Simulation summary

orthorhombic Ca₃AuGa₂ [Cmmm] by r²SCAN => number of 5d electrons per gold atom in filled states 9.8, occupied Au 5d band center relative to the Fermi level -4.62 eV, number of 4s electrons per gallium atom in filled states 1.6, occupied Ga 4s band center relative to the Fermi level -5.80 eV, number of 4p electrons per gallium atom in filled states 2.8, occupied Ga 4p band center relative to the Fermi level -1.51 eV
tetragonal Ca₂MgIr₄Ge₃ [P4̄m2] by r²SCAN => number of 5d electrons per iridium atom in filled states 8.3, occupied Ir 5d band center relative to the Fermi level -2.78 eV, number of 4s electrons per germanium atom in filled states 1.5, occupied Ge 4s band center relative to the Fermi level -9.56 eV, number of 4p electrons per germanium atom in filled states 3.1, occupied Ge 4p band center relative to the Fermi level -4.09 eV
monoclinic K(UO₂)₂(C₂O₄)₂(OH)·2H₂O [P2₁/m] by r2SCAN+U => number of 3p electrons per potassium atom in filled states 6.0, centre of gravity of the occupied K 3p states with respect to the top of the valence band -10.75 eV, number of 6d electrons per uranium atom in filled states 1.7, centre of gravity of the occupied U 6d states with respect to the top of the valence band -3.42 eV, number of 5f electrons per uranium atom in filled states 2.6, centre of gravity of the occupied U 5f states with respect to the top of the valence band -1.76 eV
orthorhombic CsSiB₃O₇ [Pna2₁] by r²SCAN => number of 5p electrons per cesium atom in filled states 6.0, centre of gravity of the occupied Cs 5p states with respect to the top of the valence band -5.67 eV, number of 3p electrons per silicon atom in filled states 0.9, centre of gravity of the occupied Si 3p states with respect to the top of the valence band -4.77 eV, number of 2p electrons per boron atom in filled states 1.1, centre of gravity of the occupied B 2p states with respect to the top of the valence band -5.02 eV
BaSrZnIn [F-43m] by r²SCAN => number of 5p electrons per barium atom in filled states 6.0, occupied Ba 5p band center relative to the Fermi level -13.76 eV, number of 3d electrons per zinc atom in filled states 10, occupied Zn 3d band center relative to the Fermi level -7.15 eV, number of 5s electrons per indium atom in filled states 1.7, occupied In 5s band center relative to the Fermi level -4.98 eV
monoclinic Ca₂Mn₂C₃ [C2/m] by r²SCAN => number of 3d electrons per manganese atom in filled states 5.8, occupied Mn 3d band center relative to the Fermi level -2.94 eV, number of 2p electrons per carbon atom in filled states 3.6, occupied C 2p band center relative to the Fermi level -3.56 eV
FeRh5Cu2 [I4/mmm] by r²SCAN => number of 3d electrons per iron atom in filled states 6.4, occupied Fe 3d band center relative to the Fermi level -3.62 eV, number of 4d electrons per rhodium atom in filled states 8.3, occupied Rh 4d band center relative to the Fermi level -2.75 eV, number of 3d electrons per copper atom in filled states 9.7, occupied Cu 3d band center relative to the Fermi level -2.69 eV
monoclinic C₃H₁₃CaO₁₁P [P2₁] by r2SCAN+rVV10 => number of 2p electrons per oxygen atom in filled states 4.9, centre of gravity of the occupied O 2p states with respect to the top of the valence band -3.26 eV